Simulation summary

r2SCAN + spin-orbit coupling predicts that Nb2Co2GaSb (space group I-42d) (remark: The undoped crystal's own electrons and holes change the coefficient by 10 μV/K or more up to 10¹⁹ per cm³ at 900 K, and the second set's often at heavier doping and lower temperature too. Those values hang on the gap, and on giving electrons and holes the same relaxation time. HSE06 gives these bands a gap of 1.22 eV) has a undoped Seebeck coefficient (600 K) of 20 μV/K and a undoped Seebeck coefficient (900 K) of -73 μV/K.

DFT (PBEsol) gives the (0001) surface of Pt3Te8 (space group R-3) (10.8 Å film) a density of states within about 0.2 eV of the Fermi level of 0.401 states/eV per atom.

r2SCAN meta-GGA gives orthorhombic VRh5Pt6 (space group Immm) a site moments (V) of -0.49 μB.

r2SCAN meta-GGA predicts that monoclinic CuPtCo2O4 (space group P2/c) (at a pressure of 6 GPa) (remark: doubtful: two programs disagree under PBEsol) has a density of states within about 0.4 eV of the Fermi level of 0.252 states/eV per atom.

r2SCAN+U+rVV10 predicts that rhombohedral CsCa3Cu4Cl12 (space group R32) has a magnetisation of 0.020 T and a spin polarisation at Fermi level of -100 %.

r2SCAN meta-GGA predicts that tetragonal Au3GaSn2 (space group I4/mmm) (remark: elastically unstable) has an elastic constant (C11) of 90.7 GPa, an elastic constant (C12) of 94.0 GPa, an elastic constant (C13) of 52.2 GPa, an elastic constant (C33) of 160 GPa, an elastic constant (C44) of -3.5 GPa and an elastic constant (C66) of 44.0 GPa.

r2SCAN meta-GGA predicts that PdPt2Ag (space group R-3m) has an electrons per atom (filled shells, Pd 4d) of 9.2, a band centre from the Fermi level (filled shells, Pd 4d) of -2.53 eV, an electrons per atom (filled shells, Pt 5d) of 9.0, a band centre from the Fermi level (filled shells, Pt 5d) of -2.97 eV, an electrons per atom (filled shells, Ag 4d) of 9.8 and a band centre from the Fermi level (filled shells, Ag 4d) of -4.44 eV.

r2SCAN meta-GGA gives orthorhombic Fe3RhIr (space group Cmcm) a magnetisation of 2.03 T and a spin polarisation at Fermi level of -68 %.

r2SCAN meta-GGA predicts that tetragonal ZrCr2Al5 (space group I4/mmm) has a log moment slope with log volume of 0.88 and a hydrostatic bulk modulus of 107 GPa.

r2SCAN+rVV10 gives CaHPO4·2H2O (space group Cc) an electrons per atom (filled shells, H 1s) of 0.4, a band centre from the valence band top (filled shells, H 1s) of -6.51 eV, an electrons per atom (filled shells, P 3p) of 1.1, a band centre from the valence band top (filled shells, P 3p) of -4.67 eV, an electrons per atom (filled shells, O 2p) of 5.1 and a band centre from the valence band top (filled shells, O 2p) of -2.74 eV.

r2SCAN meta-GGA gives Hf2NiRuSb2 (space group I-42d) a highest polar longitudinal frequency of 254 cm-1.

r2SCAN+rVV10 gives triclinic C12H12N2O16Yb2 (space group P-1) a bulk modulus of 36 GPa.

r2SCAN meta-GGA predicts that CsNa2CrH6 (space group Pnnm) has an energy above hull of 35 meV/atom, a cohesive energy of 2.28 eV/atom and a density of 2.77 g/cm³.

r2SCAN meta-GGA predicts that orthorhombic Bi3GeVMoO12 (space group Fdd2) has a magnetic moment of 0.00 μB per atom.

DFT-LDA gives Co4ZrNbGe4 (space group Cmmm) (remark: doubtful: it includes the strain energy of another functional's geometry) a formation energy of -0.44 eV per atom.

r2SCAN+U gives monoclinic Ni2PdF8 (space group C2/m) (T = 300 K) a lattice thermal conductivity within one 100 nm grain (a) of 3.3 W/(m K), a lattice thermal conductivity within one 100 nm grain (b) of 4.3 W/(m K) and a lattice thermal conductivity within one 100 nm grain (c) of 3.3 W/(m K).